First-principles data

r2SCAN run on KSi2N3 (space group Cmc2_1, No. 36) finished: cell volume (24 atoms) = 268.6 Å³, volume per atom = 11.19 Å³
PBEsol run on CuPH (space group P4/nmm) finished: conventional cell volume (Z = 2) = 78.48 Å³, volume per atom = 13.08 Å³
HISS run on CuAuHgSiSe4 (space group I-4) finished: unit-cell volume (Z = 2) = 378.9 Å³
MACE-MPA-0 (machine-learned potential) run on LiNbO3 (space group Amm2) finished: unit cell volume = 131.0 Å³, number of formula units Z = 2
r2SCAN+U run on Sr3CaNi2W2O12 (space group P1, No. 1) finished: unit cell volume = 242.6 Å³, number of atoms in the cell = 20
PBEsol run on TiSnC2 (space group P-4m2, No. 115) finished: volume of the unit cell = 57.73 Å³, number of formula units Z = 1
LDA run on SiC (space group R-3m, No. 166) finished: unit cell volume (hexagonal axes, Z = 6) = 128.2 Å³
r2SCAN run on HfMn6Ge6 (space group P6/mmm, No. 191) finished: volume of the conventional unit cell = 182.7 Å³, number of atoms in the cell = 13